First-principles data

1. chalcopyrite magnesium germanium phosphide (100) deposited on cubic aluminum phosphide (100), lattice match 2: r2SCAN+rVV10 with dielectric-dependent hybrid r2SCAN band edges (remark: not checked against measurements) valence band offset ΔE<sub>v</sub> (positive if lower in AlP) 0.24 eV, conduction band offset ΔE<sub>c</sub> (positive if lower in AlP) -0.04 eV
2. t-ZrO<sub>2</sub>(100) deposited on trigonal CaZn<sub>2</sub>P<sub>2</sub>(0001): r2SCAN+rVV10 with HSE06 band edges valence band offset ΔE<sub>v</sub> (positive if lower in CaZn<sub>2</sub>P<sub>2</sub>) -3.45 eV, conduction band offset ΔE<sub>c</sub> (positive if lower in CaZn<sub>2</sub>P<sub>2</sub>) 0.75 eV
3. Pnma Sb2S3(100) on Fm-3m BaO(100): r2SCAN+rVV10 with HSE06 band edges valence band offset ΔE<sub>v</sub> (positive if lower in BaO) -0.87 eV, conduction band offset ΔE<sub>c</sub> (positive if lower in BaO) -2.31 eV
4. cubic indium phosphide (110) deposited on cubic gallium arsenide (110): r2SCAN+rVV10 with HSE06 band edges valence band offset ΔE<sub>v</sub> (positive if lower in GaAs) -0.382 eV, conduction band offset ΔE<sub>c</sub> (positive if lower in GaAs) -0.306 eV; vs experiment: the interface of InP with GaAs: conduction band offset 0.43 eV (in size)
5. tetragonal silver indium selenide (110) deposited on tetragonal AlInAs<sub>2</sub>(112) [zincblende (110)], lattice match 2: r2SCAN+rVV10 with dielectric-dependent hybrid r2SCAN band edges (remark: not checked against measurements) valence band offset ΔE<sub>v</sub> (positive if lower in AlInAs<sub>2</sub>) -0.41 eV, conduction band offset ΔE<sub>c</sub> (positive if lower in AlInAs<sub>2</sub>) -0.96 eV
6. tetragonal Si<sub>3</sub>Ge(112) [diamond structure (110)] deposited on hexagonal molybdenum disulfide (0001): r2SCAN+rVV10 with HSE06 band edges valence band offset ΔE<sub>v</sub> (positive if lower in MoS<sub>2</sub>) 0.217 eV, conduction band offset ΔE<sub>c</sub> (positive if lower in MoS<sub>2</sub>) -0.404 eV
7. tetragonal Ga<sub>2</sub>AsP(112) [zincblende (110)] deposited on pyrochlore-type lanthanum zirconate (110): r2SCAN+rVV10 with HSE06 band edges valence band offset ΔE<sub>v</sub> (positive if lower in La<sub>2</sub>Zr<sub>2</sub>O<sub>7</sub>) 2.95 eV, conduction band offset ΔE<sub>c</sub> (positive if lower in La<sub>2</sub>Zr<sub>2</sub>O<sub>7</sub>) -0.833 eV
8. cubic zinc telluride (110) deposited on tetragonal InGaSb<sub>2</sub>(100) [zincblende (110)], lattice match 2: r2SCAN+rVV10 with HSE06 band edges (remark: not checked against measurements) valence band offset ΔE<sub>v</sub> (positive if lower in InGaSb<sub>2</sub>) -0.84 eV, conduction band offset ΔE<sub>c</sub> (positive if lower in InGaSb<sub>2</sub>) 1.08 eV